Calculated properties

1. TaZr$_{3}$Ca$_{4}$N$_{8}$ in R$\bar{3}$m, rhombohedral: DFT (r2SCAN) (remark: metallic, and in good metals electrons carry most of the heat) bulk modulus divided by modulus of rigidity 1.31, longitudinal sound velocity 7.99 km/s, transverse elastic wave velocity v$_{t}$ 4.91 km/s, average elastic wave velocity v$_{m}$ 5.42 km/s, Debye temperature 688 K, κ$_{L}$,min 1.8 W/mK
2. C$_{2}$H$_{4}$N$_{2}$S$_{2}$ in P2$_{1}$/c, monoclinic, under 1 GPa pressure: rVV10 electron effective mass 1.47 m_e
3. C$_{13}$H$_{17}$FO$_{2}$ in C2, monoclinic: r²SCAN+rVV10 shifted to the HSE06 gap n (λ = 589 nm, E nearly ⊥ bc) 1.57, refractive index along the b axis at 589 nm 1.67, index of refraction at 589 nm for light polarized 5° from the c-axis 1.73
4. Mo$_{4}$V$_{2}$Nb$_{5}$ in C2/m, monoclinic: DFT (r2SCAN) interband contribution to ε$_{2}$ at 3 eV 21, interband contribution to ε$_{2}$ at 5 eV 17